Calculated properties

YZn2Ga (Cmcm) / PET-OMAD-S (machine-learned potential) / volume of the unit cell (Z = 4): 282.7 Å³ / volume per atom: 17.67 Å³
Cu2V2O7 (Cmcm, no. 63) / r2SCAN+U+rVV10 / volume of the unit cell (Z = 4): 566.7 Å³ / volume per atom: 12.88 Å³